First-principles data

[PET-OMAD-S (machine-learned potential)] rhombohedral Mg7Se2Te5 in R3m: volume of the unit cell (hexagonal axes) = 1309 Å³, number of atoms in the cell = 42
[HSE06 hybrid DFT] tetragonal K2NiBr5 in I4mm: unit cell volume = 536.6 Å³, number of formula units Z = 2